{"compound": "Cs2WOBr3Cl2", "space_group": "Fmm2", "method": "PET-MAD-S 1.6 (machine-learned potential)", "cell volume (36 atoms) [Å³]": 1169}
{"compound": "Hf2Ir5Ga intermetallic", "space_group": "Pbam", "method": "DFT (r2SCAN)", "unit-cell volume [Å³]": 246.4, "number of formula units Z": 2, "volume per atom [Å³]": 15.40}
{"compound": "MgHf2Au3 intermetallic", "space_group": "P4/mmm", "method": "DFT (r2SCAN)", "cell volume V [Å³]": 112.0, "number of atoms in the cell": 6}
{"compound": "FrNb(AsO4)2", "space_group": "C2/m", "method": "DFT (r2SCAN)", "unit cell volume [Å³]": 442.8, "number of formula units Z": 2, "volume per atom [Å³]": 18.45}
{"compound": "In2Al4P3Sb3", "space_group": "P3m1", "method": "DFT (PBEsol)", "cell volume [Å³]": 315.2, "number of atoms in the cell": 12}
{"compound": "delta-lithium aluminium oxide", "method": "DFT (r2SCAN)", "unit-cell volume [Å³]": 124.2, "number of formula units Z": 4}
{"compound": "Cs2LiSbS4", "space_group": "I-42m", "method": "r²SCAN+rVV10", "unit cell volume [Å³]": 474.6, "number of atoms in the cell": 16, "volume per atom [Å³]": 29.66}
{"compound": "Bi3Te2Se2", "space_group": "R-3m", "method": "r²SCAN+rVV10", "unit cell volume (hexagonal axes) [Å³]": 666.3, "number of atoms in the cell": 21}
{"compound": "CaReB4 (calcium rhenium boride)", "space_group": "Pbam", "method": "DFT (r2SCAN)", "volume of the conventional unit cell [Å³]": 247.4, "number of atoms in the cell": 24}
{"compound": "C10H7BrN2O2", "space_group": "P-1", "method": "r²SCAN+rVV10", "unit cell volume [Å³]": 466.0, "number of formula units Z": 2}
{"compound": "Ca2TeS", "space_group": "R-3m", "method": "DFT (r2SCAN)", "volume of the unit cell (hexagonal axes) [Å³]": 330.2, "number of formula units Z": 3, "volume per atom [Å³]": 27.52}
{"compound": "Sr2Pd6InGe", "space_group": "C2/m", "method": "DFT (r2SCAN)", "volume of the conventional unit cell [Å³]": 436.2, "number of formula units Z": 2}
{"compound": "Ir3Ga2Al intermetallic", "space_group": "P4/mmm", "method": "SCAN", "cell volume V [Å³]": 79.67, "number of atoms in the cell": 6}
{"compound": "antifluorite dirubidium sulfide", "space_group": "Fm-3m", "method": "WC", "volume of the conventional unit cell [Å³]": 454.7, "number of atoms in the cell": 12}
{"compound": "Sr2HfNbO6 (strontium hafnium niobium oxide)", "space_group": "I4/m", "method": "DFT (PBEsol)", "unit cell volume [Å³]": 263.6, "number of formula units Z": 2}
{"compound": "TiSSe", "space_group": "P3m1", "method": "optB88-vdW", "conventional cell volume [Å³]": 63.53, "number of atoms in the cell": 3}
{"compound": "La5SnSi2O", "space_group": "I4/mcm", "method": "DFT (r2SCAN)", "unit cell volume [Å³]": 1027, "number of atoms in the cell": 36}
{"compound": "MoGaAl4 intermetallic", "space_group": "P6322", "method": "DFT (r2SCAN)", "cell volume (12 atoms) [Å³]": 182.5}
{"compound": "Fe3GaB2", "space_group": "P6/mmm", "method": "DFT (r2SCAN)", "cell volume [Å³]": 64.26, "number of formula units Z": 1, "volume per atom [Å³]": 10.71}
{"compound": "Na3AuI2 (sodium gold iodide)", "space_group": "I4/mmm", "method": "HISS+SOC", "unit cell volume [Å³]": 385.3, "number of formula units Z": 2}
{"compound": "TiPd5Sn intermetallic", "space_group": "P4/mmm", "method": "DFT (r2SCAN)", "cell volume V [Å³]": 116.1, "number of atoms in the cell": 7}
{"compound": "Tm4Nb2O11 (thulium niobium oxide)", "space_group": "C2/m", "method": "DFT (PBE)", "cell volume (34 atoms) [Å³]": 416.8}
{"compound": "(BCl3)(BI2Cl)", "space_group": "Pm", "method": "r²SCAN+rVV10", "volume of the conventional unit cell (8 atoms) [Å³]": 253.1}
{"compound": "OsIn3 intermetallic", "space_group": "P42/mnm", "method": "SevenNet-0 (machine-learned potential)", "volume of the conventional unit cell (16 atoms) [Å³]": 371.7}